Task: estimate the r2SCAN+rVV10 result for HgIn6Te4 (mercury indium telluride) (P-1, #2).
Answer: elastic modulus c11 61.5 GPa, elastic modulus c12 14.9 GPa, elastic modulus c13 28.9 GPa, elastic modulus c22 63.2 GPa, elastic modulus c23 26.5 GPa and elastic modulus c33 64.2 GPa